When Ir3RhK4Se8 (space group R-3m, No. 166) is calculated with DFT-r2SCAN, the E_hull is 4 meV atom⁻¹, the cohesive energy of the solid is 3.95 eV/atom, the calculated density is 6.66 g cm⁻³ and the heat of formation with spin-orbit effects included is -0.791 eV/atom. We ran r2SCAN+rVV10 on C4H12ClP (space group P63mc, No. 186) and found that its E_hull is 0.0 meV atom⁻¹, its cohesive energy of the solid is 3.86 eV/atom and its calculated density is 1.13 g cm⁻³. When Nb3Ca13Si8O36 (space group P1, No. 1) is calculated with DFT-r2SCAN, the E_hull is 12 meV atom⁻¹, the cohesive energy of the solid is 6.35 eV/atom and the calculated density is 3.41 g cm⁻³. We ran r2SCAN+rVV10 on MnYBaSe4 (space group P-1, No. 2) and found that its E_hull is 89 meV atom⁻¹, its cohesive energy of the solid is 4.68 eV/atom and its calculated density is 5.33 g cm⁻³. We ran DFT-r2SCAN on Sn2Pd2TaY (space group Pmn21, No. 31) and found that its E_hull is 45 meV atom⁻¹, its cohesive energy of the solid is 5.10 eV/atom, its calculated density is 9.17 g cm⁻³ and its heat of formation with spin-orbit effects included is -0.631 eV/atom. When NaKTeBr6 (space group P312, No. 149) is calculated with r2SCAN+rVV10, the E_hull is 42 meV atom⁻¹, the cohesive energy of the solid is 2.54 eV/atom, the calculated density is 3.54 g cm⁻³ and the heat of formation with spin-orbit effects included is -1.040 eV/atom. We ran r2SCAN+rVV10 on YAg2TlBr6 (space group R3, No. 146) and found that its E_hull is 46 meV atom⁻¹, its cohesive energy of the solid is 3.38 eV/atom, its calculated density is 5.36 g cm⁻³ and its heat of formation with spin-orbit effects included is -1.167 eV/atom. When InK2RbCl4 (space group P2/m, No. 10) is calculated with r2SCAN+rVV10, the E_hull is 53 meV atom⁻¹, the cohesive energy of the solid is 3.26 eV/atom and the calculated density is 2.74 g cm⁻³. When NpLi3O4 (space group I4/mmm, No. 139) is calculated with r2SCAN+U, the E_hull is 10 meV atom⁻¹ and the calculated density is 6.42 g cm⁻³. When K2Ni(H2P2O7)2·2H2O (space group P-1) is calculated with r2SCAN+U, the E_hull is 0.0 meV atom⁻¹ and the calculated density is 2.47 g cm⁻³. When V3Ti2Cr3Li4O16 (space group P1, No. 1) is calculated with r2SCAN+U, the E_hull is 20 meV atom⁻¹ and the calculated density is 4.15 g cm⁻³. We ran DFT-r2SCAN on Mg2NH (space group I41/amd, No. 141) and found that its E_hull is 0.0 meV atom⁻¹, its cohesive energy of the solid is 3.37 eV/atom and its calculated density is 2.47 g cm⁻³. We ran r2SCAN+U on MgTi2P3O12 (space group R-3c, No. 167) and found that its E_hull is 11 meV atom⁻¹ and its calculated density is 3.07 g cm⁻³. We ran r2SCAN+rVV10 on ScRbFr2At6 (space group Fm-3m, No. 225) and found that its E_hull is 66 meV atom⁻¹, its calculated density is 5.82 g cm⁻³ and its heat of formation with spin-orbit effects included is -1.230 eV/atom. We ran DFT-r2SCAN on MoWMg2N4 (space group P-6m2, No. 187) and found that its E_hull is 0.0 meV atom⁻¹, its cohesive energy of the solid is 5.59 eV/atom, its calculated density is 8.26 g cm⁻³ and its heat of formation with spin-orbit effects included is -1.061 eV/atom. When MgTa2Co3Sb3 (space group Cc) is calculated with DFT-r2SCAN, the E_hull is 0.0 meV atom⁻¹, the cohesive energy of the solid is 4.74 eV/atom, the calculated density is 9.85 g cm⁻³ and the heat of formation with spin-orbit effects included is -0.356 eV/atom. We ran r2SCAN+rVV10 on USr2Rb3S6 (space group C2/m, No. 12) and found that its E_hull is 0.0 meV atom⁻¹, its cohesive energy of the solid is 4.50 eV/atom, its calculated density is 4.06 g cm⁻³ and its heat of formation with spin-orbit effects included is -1.942 eV/atom. We ran r2SCAN+rVV10 on SrReCl6 (space group R-3) and found that its E_hull is 22 meV atom⁻¹, its cohesive energy of the solid is 3.86 eV/atom, its calculated density is 3.85 g cm⁻³ and its heat of formation with spin-orbit effects included is -1.629 eV/atom. When Ru2Bi5O12 (space group C2/m, No. 12) is calculated with DFT-r2SCAN, the E_hull is 22 meV atom⁻¹, the cohesive energy of the solid is 4.29 eV/atom, the calculated density is 8.73 g cm⁻³ and the heat of formation with spin-orbit effects included is -1.098 eV/atom. We ran r2SCAN+rVV10 on AuBa2O2Br (space group R-3m, No. 166) and found that its E_hull is 10 meV atom⁻¹, its cohesive energy of the solid is 4.79 eV/atom, its calculated density is 6.08 g cm⁻³ and its heat of formation with spin-orbit effects included is -2.208 eV/atom. When C6H16Cu2F4N2O6P2 (space group P21/c, No. 14) is calculated with r2SCAN+rVV10, the E_hull is 73 meV atom⁻¹, the cohesive energy of the solid is 4.38 eV/atom and the calculated density is 2.29 g cm⁻³. We ran DFT-r2SCAN on Ca2NAt (space group P63/mmc, No. 194) and found that its E_hull is 0.0 meV atom⁻¹, its calculated density is 5.30 g cm⁻³ and its heat of formation with spin-orbit effects included is -1.169 eV/atom. We ran DFT-r2SCAN on MgCa4S5 (space group Immm, No. 71) and found that its E_hull is 28 meV atom⁻¹, its cohesive energy of the solid is 4.76 eV/atom and its calculated density is 2.60 g cm⁻³. When AcAg3F8 (space group Cm) is calculated with DFT-r2SCAN, the E_hull is 88 meV atom⁻¹, the cohesive energy of the solid is 3.89 eV/atom, the calculated density is 5.77 g cm⁻³ and the heat of formation with spin-orbit effects included is -2.297 eV/atom.